{"formula": "Hf6CoP2", "sg": "P-62m, #189", "xc": "DFT (r2SCAN)", "average Bader volume of Hf [Å3]": 16.2, "average Bader volume of Co [Å3]": 18.8, "average Bader volume of P [Å3]": 22.3}
{"formula": "NaCuCdF6", "sg": "P-31c, #163", "xc": "hybrid DFT (HSE06)", "theoretical direct gap E_g^dir [eV]": 4.09}
{"formula": "MgZrN2", "sg": "R-3m", "case": "Ni on Zr's site", "xc": "r²SCAN with HSE06 band edges", "remark": "further charges may be stable", "unpaired-electron count n_unp at a net charge of 0": 0.00, "unpaired-electron count n_unp at a net charge of -1": 1, "unpaired-electron count n_unp at a net charge of -2": 2}
{"formula": "Ti6NbMn2", "sg": "C2/m", "xc": "DFT (r2SCAN)", "theoretical band gap [eV]": 0.00}
{"formula": "NaAuS2", "sg": "Pmmm, #47", "xc": "TPSS", "cell volume per atom [Å3/atom]": 23.6}
{"formula": "Mo2TeI2", "sg": "Cmcm", "xc": "optB86b-vdW", "exfoliation energy per unit area [meV/Å²]": 16.7}
{"formula": "Hf3Sn", "sg": "Cmcm, #63", "xc": "DFT (PBEsol)", "cell volume per atom [Å3/atom]": 20.9}
{"formula": "BaGeWO6", "sg": "P-31c, #163", "xc": "DFT (r2SCAN)", "CBM effective mass [m₀]": 0.96}
{"formula": "Tl3Mn2VSe6", "sg": "C2/m, #12", "xc": "DFT (r2SCAN)", "on-site magnetic moment m_Mn [μ_B]": 4.05, "on-site magnetic moment m_V [μ_B]": 2.02}
{"formula": "NaY3Se4", "sg": "Cmmm, #65", "xc": "Meep, on r²SCAN", "WGP extinction ratio at 248 nm [dB]": 27.5, "TM transmittance of the wire-grid polarizer at 248 nm [%]": 46}
{"formula": "ScMn2", "sg": "Fd-3m, #227", "xc": "DFT (r2SCAN)", "remark": "metallic, and in good metals electrons carry most of the heat", "Pugh ratio (K/G)": 1.12, "longitudinal wave velocity [km s⁻¹]": 5.26, "shear wave velocity [km s⁻¹]": 3.35, "average elastic wave velocity v_m [km s⁻¹]": 3.69, "T_D [K]": 424, "minimal lattice thermal conductivity (k_min) [W/(m·K)]": 0.99}
{"formula": "ZnO", "sg": "R3m, #160", "case": "uniaxial [0001] strain of +4.5%", "xc": "hybrid DFT (HSE06)", "theoretical direct gap E_g,dir [eV]": 2.311, "measured": "unstrained ZnO (wurtzite, P63mc): band gap = 3.2 eV"}
{"formula": "WTc3O12", "sg": "Im-3m, #229", "xc": "PBEsol+DMFT at 600 K", "smaller of the magnetic-ion shares of the valence and conduction band edge states in DMFT, taken as 0 when no gap exists or a wide band sets it [%]": 0.00}
{"formula": "TiTa4Se2S6", "sg": "P63/mmc, #194", "case": "double counting: fixed, bands: pbesol, kelvin: 600", "xc": "PBEsol+DMFT at 600 K with a fixed double counting, paramagnetic", "charge gap of the paramagnetic DMFT solution [eV]": 0.0, "DMFT mass renormalization": 1.90, "Sommerfeld coefficient γ per formula unit from DMFT [mJ/(mol K²)]": 18.6, "largest long-lived local moment of the paramagnet along a single axis from dynamical mean-field theory [μ_B]": 0.72, "highest DMFT-calculated instantaneous local moment along the quantization axis [μ_B]": 1.58}
{"formula": "La2Mg4NiCu", "sg": "Amm2, #38", "xc": "DFT (r2SCAN)", "free-carrier plasma energy without interband screening [eV]": 2.95, "minimum unscreened ħω_p over polarizations [eV]": 2.31, "first (lowest) plasmon energy [eV]": 11.43, "−ε_1/ε_2 at 633 nm": 0.37, "absorptance averaged over the solar spectrum in the opaque limit [%]": 37, "visible light transmission (VLT) through a 10 nm film [%]": 22}
{"formula": "La2HfZrP4", "sg": "P2/m, #10", "xc": "DFT (r2SCAN)", "Hf-site V_zz [×10²¹ V/m²]": -3.80, "η of the EFG at Hf": 0.02, "size of the Hf NMR quadrupolar coupling C_Q [MHz]": 309, "Hf NQR frequency ν_NQR (highest line) [MHz]": 66.3, "Zr-site V_zz [×10²¹ V/m²]": -1.82, "η of the EFG at Zr": 0.02}
{"formula": "CoNi", "sg": "P-6m2, #187", "xc": "DFT (PBEsol)", "DOS near E_F (about ±0.2 eV) [states/eV per atom]": 0.998, "average electron speed at the Fermi level [10⁵ m/s]": 3.283, "spin polarisation near the Fermi level [%]": -69.65, "maximum local spin moment [μ_B]": 1.742, "measured": "CoNi (Fm-3m): ordered moment = 1.8 μB (for Co, neutron diffraction)"}
{"formula": "Ca3Sn2N2", "sg": "I4/mmm, #139", "xc": "DFT (r2SCAN)", "average interband ε₂ between 800 and 2500 nm": 14}
{"formula": "Ag4TeS7", "sg": "P1", "case": "+3.6% biaxial strain in the (001) plane", "xc": "DFT (r2SCAN)", "lowest ω_opt(Γ) (< 0 if imaginary) [cm^-1]": 26.73, "average high-frequency dielectric constant": 6.988, "direction-averaged n(0)": 2.643}
{"formula": "La2Ag2O2SeS", "sg": "P4mm, #99", "case": "holes in the valence band", "xc": "r²SCAN + spin-orbit coupling", "maximum power factor divided by relaxation time at 300 K with a Seebeck coefficient magnitude of at least 100 μV/K [×10¹⁰ W/(m K² s)]": 7.0}
{"formula": "Pd5Pt4Ga4", "sg": "I4/m", "xc": "DFT (r2SCAN)", "imaginary dielectric function ε_2 (interband only) at 3 eV": 11, "imaginary dielectric function ε_2 (interband only) at 5 eV": 6.5}
{"formula": "YbP", "sg": "Fm-3m", "xc": "DFT (r2SCAN)", "free-carrier plasma frequency [eV]": 3.47, "rms Fermi velocity ⟨v_F²⟩^(1/2) [×10⁵ m/s]": 1.92}
{"formula": "AuTaF6", "sg": "P42/mcm, #132", "xc": "DFT (r2SCAN)", "CBM effective mass [m₀]": 0.71}
{"formula": "Cr2Ir3Pt3", "sg": "Fmmm, #69", "xc": "DFT (PBEsol)", "DOS near E_F (about ±0.2 eV) [states/eV per atom]": 0.941, "spin polarisation near the Fermi level [%]": 52.16, "arithmetic mean of the Voigt and Reuss shear moduli [GPa]": 179.6, "isotropic Young's modulus in the Voigt–Reuss–Hill (VRH) scheme [GPa]": 450.4, "maximum local spin moment [μ_B]": 2.211, "Poisson's ratio (Hill)": 0.254}